Formula  Symmetry  Case  Method  Frequency of the lowest Γ-point optical mode (negative values denote imaginary frequencies) [cm^-1]  Mean coefficient of linear thermal expansion at T = 300 K [ppm/K]  Heat-capacity-weighted average of the mode Grüneisen parameters at 300 K  Constant-pressure heat capacity at 300 K [J/(mol K)]  Entropy (298.15 K) [J/(mol K)]
TaP  I41md  at 2 GPa  DFT-PBEsol  145.3  4.824  1.407  43.12  47.52